Computed values

Crystal	Space group	Functional	Remark	Result
MoTi₂Zn	P4/mmm, #123	r²SCAN+rVV10	-	unit-cell volume (4 atoms) 62.08 Å³
V2CrRh	P4/mmm	r2SCAN	-	unit-cell volume (Z = 1) 52.56 Å³
Ge₃Hf₄Ni₄Si	P-43m, #215	MACE-MPA-0 (machine-learned potential)	-	unit-cell volume 198.6 Å³; number of formula units Z 1; volume per atom 16.55 Å³
AgRhRu₂	P3m1, #156	PBE	-	unit-cell volume 59.22 Å³; number of atoms in the cell 4
ordered PbSe₀.₅Te₀.₅	R-3m, #166	HSE06	-	unit-cell volume (hexagonal axes, 24 atoms) 765.3 Å³
Ni8Pd2Al5Ga	I4/mmm	r2SCAN	-	unit-cell volume 382.9 Å³; number of atoms in the cell 32
Zr2Ir2SiGe	Pmn21	r2SCAN	-	unit-cell volume 197.0 Å³; number of formula units Z 2; volume per atom 16.41 Å³
ordered BiTe₀.₅S₀.₅	R3m, #160	OFR2	-	unit-cell volume (hexagonal axes) 334.2 Å³; number of atoms in the cell 12
Cu₁₄H₁₆HfNi₁₅	P4, #75	r2SCAN	-	unit-cell volume 371.2 Å³; number of formula units Z 1
GdO₄V	I4₁/amd, #141	PBE	-	unit-cell volume 337.5 Å³; number of formula units Z 4
AuO₃Ra₂	Immm, #71	PBEsol	-	unit-cell volume 231.1 Å³; number of atoms in the cell 12
CaMgPSbSr	Cmc2₁, #36	LDA	-	unit-cell volume (Z = 4) 538.3 Å³
Bi₂MgO₄	C2/m, #12	r2SCAN	-	unit-cell volume (Z = 2) 210.3 Å³; volume per atom 15.02 Å³
MgO₆RuYb₂	R-3, #148	r2SCAN	-	unit-cell volume (hexagonal axes) 345.0 Å³; number of atoms in the cell 30
HfOSc	P4/nmm, #129	HSE06	-	unit-cell volume (Z = 2) 89.76 Å³
MgDyAlPb2	P3m1	HSE06	-	unit-cell volume 141.9 Å³; number of atoms in the cell 5
Al₃Sc₄Zn	R-3m, #166	r2SCAN	-	unit-cell volume (hexagonal axes, 24 atoms) 457.0 Å³
ReSSe	P-1, #2	PBE+D3(BJ)	-	unit-cell volume 228.1 Å³; number of formula units Z 4
Lu₃NbO₇	Cmcm, #63	HSE06	-	unit-cell volume (Z = 4) 552.5 Å³; volume per atom 12.56 Å³
O₆Pb₂ScV	P4/mmm, #123	PBE	-	unit-cell volume 128.8 Å³; number of formula units Z 1
Ag₂CsSe₂Tl	P-3m1, #164	LDA	-	unit-cell volume 159.0 Å³; number of atoms in the cell 6; volume per atom 26.50 Å³
CuLaOSe	P4/nmm, #129	revPBE	-	unit-cell volume (8 atoms) 150.9 Å³; volume per atom 18.86 Å³
LaNaS₂	R-3m, #166	PBEsol	-	unit-cell volume (hexagonal axes) 297.1 Å³; number of atoms in the cell 12
Cu₂Mo₄O₁₆Sr₃	P1, #1	r²SCAN+U	-	unit-cell volume (25 atoms) 357.0 Å³
Co₃O₁₆P₄Sn	Pm, #6	r²SCAN+U	-	unit-cell volume (Z = 1) 275.5 Å³
In₃N₇Sc₂Y₂	Imm2, #44	r2SCAN	-	unit-cell volume 360.8 Å³; number of formula units Z 2
rhombohedral Sb	R-3m	MACE-MPA-0 (machine-learned potential)	doubtful: it relaxed to a cell whose proportions differ from the given one's by over 8%	unit-cell volume (hexagonal axes, 6 atoms) 194.2 Å³; volume per atom 32.37 Å³
Fe5Mn3Pt2	R-3m	MACE-MPA-0 (machine-learned potential)	-	unit-cell volume (hexagonal axes) 383.8 Å³; number of formula units Z 3; volume per atom 12.79 Å³
LiCuAg6O4	I222	PBE	-	unit-cell volume (Z = 2) 355.6 Å³
Pb₃SSeTe₂Zn	Pm, #6	PBEsol	-	unit-cell volume (8 atoms) 236.5 Å³
BiO₆OsTi	P1, #1	HSE06	-	unit-cell volume 134.5 Å³; number of formula units Z 1
MgPb₂S₅Sn₂	R-3m, #166	LDA	-	unit-cell volume (hexagonal axes, 30 atoms) 679.5 Å³